Calculated properties

compound  space group  theory  width of the hyperbolic frequency range [eV]  mean imaginary part of the interband dielectric function from 800 to 2500 nm
LaNi₄Ga₆  P-6m2  DFT (r2SCAN)  0.00  45
PrAuGe  P6₃mc  DFT (r2SCAN)  0.00  26